Calculated properties

orthorhombic Y₂TiO₅ (Pnma), Mg at the Y position, site 4c at 0.12 0.25 0.22
functional: r2SCAN with HSE06 band edges
emission width at 300 K (electron capture at charge 0): 0.68 eV

Sr3W2O9 (C2/c), La on Sr's site, site 4e at 0 0.24 0.25
functional: r2SCAN with HSE06 band edges
remark: further charges may be stable
emission width at 300 K (hole capture at charge 0): 0.63 eV

B-Ta₂O₅, W at the Ta position
functional: HSE06
emission width at 300 K (hole capture at charge 0): 0.72 eV

cubic Li₃TlTiS₄ (P4̄3m), Nb at the Ti position
functional: r2SCAN+rVV10 with HSE06 band edges
emission width at 300 K (hole capture at charge 0): 0.38 eV

tetragonal Rb₂Cu₂TiS₄ (P4₂/mcm), Er at the Cu position
functional: r2SCAN with HSE06 band edges
remark: further charges may be stable
emission width at 300 K (hole capture at charge 0): 0.28 eV

Zn2Si2AsP3 (C2), Cr on Zn's site
functional: r2SCAN with HSE06 band edges
emission width at 300 K (electron capture at charge +1): 0.20 eV

orthorhombic MgCdTe₂ (Pmn2₁), interstitial Te
functional: r2SCAN+rVV10 with HSE06 band edges
remark: further charges may be stable
emission width at 300 K (electron capture at charge +1): 0.27 eV

cubic HfS₂ (Fd3̄m), Fe at the Hf position
functional: r2SCAN with HSE06 band edges
remark: further charges may be stable
emission width at 300 K (electron capture at charge +1): 0.32 eV

tetragonal Ag₂MgGeS₄ (I4̄), N at the S position
functional: r2SCAN with HSE06 band edges
emission width at 300 K (electron capture at charge 0): 0.27 eV

tetragonal Ag₂MgSnS₄ (P4̄2m), Sb at the Sn position
functional: r2SCAN with HSE06 band edges
emission width at 300 K (hole capture at charge 0): 0.34 eV

triclinic Y₄Hf₃O₁₂ (P1̄), interstitial Hf
functional: r2SCAN with HSE06 band edges
remark: further charges may be stable
emission width at 300 K (hole capture at charge +2): 0.58 eV

clinoenstatite (MgSiO₃) (P2₁/c), Pr at the Mg position, site 4e at 0.24 0.01 0.46
functional: r2SCAN with HSE06 band edges
emission width at 300 K (hole capture at charge 0): 0.68 eV